Q: What does r2SCAN + SOC give for n-type carriers in BiTlS2 (#166) (remark: The undoped crystal's own electrons and holes change the coefficient by 10 μV/K or more up to 10¹⁹ per cm³ at 600 K and up to 10¹⁹ at 900 K, and the second set's often at heavier doping and lower temperature too. Those values hang on the gap, and on giving electrons and holes the same relaxation time. r2SCAN usually makes a gap too narrow. HSE06 gives these bands a gap of 0.27 eV)?
A: The Seebeck coefficient at 300 K (doping 1e+18 per cm³) is -210 μV/K, the Seebeck coefficient at 300 K (doping 1e+19 per cm³) is -105 μV/K and the Seebeck coefficient at 300 K (doping 1e+20 per cm³) is -67 μV/K.

Q: What does PBEsol+DMFT give for Co2Rh (#227)?
A: The largest lasting moment of a d shell in the paramagnet is 0.883 μB, the largest instantaneous moment of a d shell is 1.651 μB and the mass enhancement of the quasiparticles is 2.118.

Task: estimate the LDA result for Li2MgSiSTe3 (#8).
Answer: formation energy -0.7 eV per atom

Q: What does r2SCAN with HSE06 band edges give for a Ga/ZnS(001) Schottky contact (remark: this method failed a lab check: a barrier's change between two contacts on one III–V crystal; this method failed a lab check: a barrier's change between two nitrides or other such compounds on Si or Ge)?
A: The electron barrier is 1.12 eV and the hole barrier is 2.24 eV.

Q: What does r²SCAN give for Sc3O (#193)?
A: The formation energy is -1.6 eV per atom.

Q: What does PET-OMat-S (machine-learned potential) give for MoLi2Na2O4 (#12)?
A: The volume is 12 Å³ per atom.

Task: estimate the DD-r2SCANH with spin-orbit coupling result for Sn2ZrO6 (#58).
Answer: excess of the least direct gap over the band gap by DD-r2SCANH 0.00 eV

Task: estimate the Boltzmann equation in r2SCAN result for CeLi2N2 (#164).
Answer: share of the lattice thermal conductivity that is tunnelling between modes at 300 K by the Boltzmann equation in r2SCAN 5.00 %, ratio of the best direction's lattice thermal conductivity to the worst's at 300 K by the Boltzmann equation in r2SCAN 1.48, lattice thermal conductivity in r2SCAN at 300 K in the worst direction 5.74 W/(m K), mean width of the phonons, as a share of their frequency, at 300 K by the Boltzmann equation in r2SCAN 4.90 % and mean lattice thermal conductivity at 300 K by the Boltzmann equation in r2SCAN 7.59 W/(m K)

Q: What does r²SCAN give for PdGa4Al (I4/mcm)?
A: The field gradient Vzz (Pd) is 1.28 ×10²¹ V/m², the field gradient's asymmetry (Pd) is 0.00, the quadrupole coupling size (Pd) is 20.4 MHz, the highest NQR line (Pd) is 6.13 MHz, the field gradient Vzz (Ga) is -1.11 ×10²¹ V/m² and the field gradient's asymmetry (Ga) is 0.48.

Task: estimate the r²SCAN result for ZnCo2CrN (#123).
Answer: mean Bader charge (Cr) 0.98 e, mean Bader charge (Co) 0.25 e, mean Bader charge (Zn) 0.00 e and mean Bader charge (N) -1.47 e

Task: estimate the r²SCAN result for amorphous Al72Sr17Si11 oxynitride with 23% N (remark: a learned potential made the glass).
Answer: static dielectric constant 9.470

Task: estimate the vdW-DF2 result for Rh8Nb (#139) (remark: doubtful: it includes the strain energy of another functional's geometry).
Answer: formation energy -0.1 eV per atom

Task: estimate the r2SCAN+rVV10 result for cubic MgAl2O4(100) on cubic C(100).
Answer: shortest distance across 1.40 Å

Task: estimate the BEEF-vdW result for a Bi substitutional on Ge (Bi_Ge) in ZnCu2GeS2Te2 (#42) (1/4 substitution) (remark: doubtful: it includes the strain energy of another functional's geometry).
Answer: substitution energy 0.3 eV

Task: estimate the HSE result for a pair made of H at an interstitial site and a vacant N site (H_i–Va_N) in BN (#216) (remark: v_N–H_i can rearrange into a lower defect).
Answer: net spin moment (charge +1) 1 μB and net spin moment (charge 0) 0 μB

Q: What does r2SCAN+U give for IrPtNiO6 (#163) (at 300 kelvin)?
A: The cubic forces at classical thermal displacements percent of harmonic is 14, the four phonon percent of heat carrying phonons scattering is 5 and the tunnelling percent of conductivity is 2.

Q: What does r²SCAN give for Zn3AuAg4 (#25)?
A: The electrons per atom (filled shells, Ag 4d) is 9.9, the band centre from the Fermi level (filled shells, Ag 4d) is -5.05 eV, the electrons per atom (filled shells, Au 5d) is 9.8, the band centre from the Fermi level (filled shells, Au 5d) is -4.68 eV, the electrons per atom (filled shells, Zn 3d) is 10 and the band centre from the Fermi level (filled shells, Zn 3d) is -7.76 eV.

Q: What does r²SCAN give for argutite (GeO2)?
A: The density is 6.22 g/cm³, the energy above competing phases is -472 meV/atom and the cohesive energy is 5.00 eV/atom.
When it is measured, the density is 6.26 g/cm³ (rutile, X-ray) and the cohesive energy is 340.9 kcal/mol (rutile).

Task: estimate the r²SCAN result for Gd10S19 (#86).
Answer: formation energy -2.1 eV per atom

Q: What does r²SCAN give for GaScSr (#129)?
A: The electrons per atom (filled shells, Sc 3d) is 1.8, the band centre from the Fermi level (filled shells, Sc 3d) is -1.34 eV, the electrons per atom (filled shells, Ga 4s) is 1.4, the band centre from the Fermi level (filled shells, Ga 4s) is -6.16 eV, the electrons per atom (filled shells, Ga 4p) is 2.8 and the band centre from the Fermi level (filled shells, Ga 4p) is -1.69 eV.

Task: estimate the r²SCAN result for trigonal LiKSO4.
Answer: quadrupole coupling size (Li) 0.051 MHz, highest NQR line (Li) 0.025 MHz, field gradient Vzz (S) 0.34 ×10²¹ V/m², field gradient's asymmetry (S) 0.00, quadrupole coupling size (S) 0.563 MHz and highest NQR line (S) 0.282 MHz

Q: What does r²SCAN give for Ga3Nb5 (#140) (remark: metallic, and in good metals electrons carry most of the heat)?
A: The bulk over shear modulus is 2.08, the longitudinal sound speed is 5.89 km/s, the transverse sound speed is 3.19 km/s, the mean sound speed is 3.56 km/s, the Debye temperature is 413 K and the minimum lattice thermal conductivity is 1.0 W/(m K).

Q: What does r²SCAN give for Zn6Au5La3 (#71)?
A: The states at the Fermi level is 0.46 per eV per atom.

Task: estimate the r2SCAN with HSE06 band edges result for H at an interstitial site (H_i) in Be3ZnSe4 (#215).
Answer: transition level above valence band (+1/-1) 1.52 eV and transition level below conduction band (+1/-1) 2.04 eV

Task: estimate the r²SCAN result for HfPd5Si (P4/mmm).
Answer: rms displacement along one axis at 298 K (Hf) 0.067 Å, rms displacement along one axis at 298 K (Pd) 0.067 Å and rms displacement along one axis at 298 K (Si) 0.070 Å

Task: estimate the r2SCAN+rVV10 result for Rb2As2P (#69).
Answer: hole mass (along b) 0.41 m_e, hole mass (along a) 0.80 m_e and hole mass (along c) 1.4 m_e

Task: estimate the r2SCAN+U+rVV10 result for 2H-GaAgO2 (#194).
Answer: shear modulus 48 GPa and Young's modulus 131 GPa

Q: What does r2SCAN + SOC give for Pt4NiFe3 (#51)?
A: The spin magnetisation is 1.27 T.

Q: What does r²SCAN give for Mg2Hg2Se3Te (R3m)?
A: The hole mass (harmonic mean over directions) is 0.174 m_e.

Q: What does r2SCAN+rVV10 give for Rb2LiAlSb2 (Ibam)?
A: The quadrupole coupling size (Li) is 0.082 MHz, the highest NQR line (Li) is 0.043 MHz, the field gradient Vzz (Al) is 0.33 ×10²¹ V/m², the field gradient's asymmetry (Al) is 0.03, the quadrupole coupling size (Al) is 1.17 MHz and the highest NQR line (Al) is 0.350 MHz.

Q: What does r2SCAN+rVV10 give for Ba6IrO2 (C2/m)?
A: The elastic constant (C46) is 1.8 GPa.

Q: What does r²SCAN give for Zn3(PO4)2 (P-1)?
A: The hole mass (at 13° from [1−11]) is 1.3 m_e, the hole mass (at 21° from [1−1−1]) is 2.3 m_e and the hole mass (at 20° from [110]) is 2.7 m_e.